When a Sc₂GeO₅(10-1) slab (#15) (top layer O, then ScO) is calculated with r2SCAN meta-GGA, the surface energy γ is 0.94 J m-2.

We ran r2SCAN meta-GGA on AgCu₄Sc₅ (#123) and found that its lightness in the CIE L*a*b* color space is 68, its CIE 1976 a* coordinate is 8, its b* is 10 and its CIELAB chroma is 13.

When SrIr3O6 (C2/m) is calculated with HSE06 hybrid DFT, the E_form is -1.14 eV/atom.

When holes in cristobalite-type germanium dioxide (#92) is calculated with HSE06 with spin–orbit coupling, the 900 K Seebeck coefficient when doped to 1e+18 carriers per cubic centimeter is 855 uV/K, the 900 K Seebeck coefficient when doped to 1e+19 carriers per cubic centimeter is 657 uV/K, the 900 K Seebeck coefficient when doped to 1e+20 carriers per cubic centimeter is 459 uV/K and the 900 K Seebeck coefficient when doped to 1e+21 carriers per cubic centimeter is 268 uV/K.

When AmCs₂O₂F₄ (#12) is calculated with r2SCAN meta-GGA, the effective density of states in the valence band at room temperature is 1e+21 cm^-3, the spacing between the uppermost valence band and the next one of like spin is 0.08 eV and the energy spacing ΔE between the α- and β-spin valence-band tops is 0.58 eV.

We ran r2SCAN meta-GGA on MoRb₂As₂O₉ (#2) and found that its 45 component of the elastic stiffness tensor in Voigt notation is 3.2 GPa, its 46 component of the elastic stiffness tensor in Voigt notation is 2.7 GPa and its 56 component of the elastic stiffness tensor in Voigt notation is 0.1 GPa.

We ran r2SCAN meta-GGA on SnAg₆Mg₅ (#65) and found that its lightness in the CIE L*a*b* color space is 87, its CIE 1976 a* coordinate is 0.00, its b* is -4 and its CIELAB chroma is 4.

When Mg2PoSe (I-42d) is calculated with r2SCAN+rVV10, the energy separation ΔE to the next valence band is 0.12 eV.

When VMoTeSe3 (P3m1) is calculated with r2SCAN+rVV10, the calculated band-gap energy is 0.00 eV.

When Au₅La₄Ge₂ (#10) is calculated with r2SCAN meta-GGA, the volume-normalised absorption cross-section of a small spherical particle in water over 400–700 nm is 20 μm²/μm³ and the volume-normalised absorption cross-section of a small spherical particle in water over 700–1350 nm is 6.4 μm²/μm³.

We ran r2SCAN+rVV10 on a B4 magnesium selenide(21-30) slab and found that its surface energy γ is 0.61 J m-2.

When Zr2N2Po (P63/mmc) is calculated with r2SCAN meta-GGA (remark: without scattering by electrons; metallic, and in good metals electrons carry most of the heat; the lattice part leaves out scattering by electrons, so may be too high), the BTE-calculated LTC along the a axis at room temperature using r2SCAN is 14.06 W/m-K, the phonon thermal conductivity along b at room temperature from r²SCAN Boltzmann transport calculations is 14.06 W/m-K, the lattice thermal conductivity along [001] at room temperature obtained by solving the BTE with r2SCAN force constants is 5.80 W/m-K, the r2SCAN-BTE orientationally averaged lattice thermal conductivity at room temperature in the isotopically pure limit is 11.48 W/m-K and the highest principal lattice thermal conductivity (LTC) at room temperature from an r2SCAN phonon BTE calculation is 14.06 W/m-K.

We ran r2SCAN meta-GGA on GaRhTi₂ (#123) and found that its Ti 3d projected DOS at the Fermi level (states/eV per Ti atom) is 1.03, its Rh 4d projected DOS at the Fermi level (states/eV per Rh atom) is 0.59, its Ga 4s projected DOS at the Fermi level (states/eV per Ga atom) is 0.058 and its Ga 4p projected DOS at the Fermi level (states/eV per Ga atom) is 0.26.

We ran HSE06 with spin–orbit coupling on holes in SnCaSr₂Se₄ (#10) and found that its (PF/τ)_max (300 K, abs(S) ≥ 100 μV/K) is 7.0 ×10¹⁰ W/(m K² s).

When Au₆Cu (#166) is calculated with r2SCAN meta-GGA, the Bader volume averaged over Cu sites is 11.7 Å3 and the Bader volume averaged over Au sites is 17.7 Å3.

We ran r2SCAN meta-GGA on MgSrCl₄ (#88) and found that its BTE-calculated LTC along the a axis at room temperature using r2SCAN is 1.25 W/m-K, its phonon thermal conductivity along b at room temperature from r²SCAN Boltzmann transport calculations is 1.25 W/m-K, its lattice thermal conductivity along [001] at room temperature obtained by solving the BTE with r2SCAN force constants is 1.12 W/m-K, its phonon MFP at 50% of cumulative κL at room temperature from the Boltzmann transport equation with r2SCAN is 10.3 nm, its r2SCAN-BTE orientationally averaged lattice thermal conductivity at room temperature in the isotopically pure limit is 1.22 W/m-K and its four-phonon contribution to the total scattering rate of heat-carrying phonons at room temperature (BTE, r2SCAN) is 12.5 %.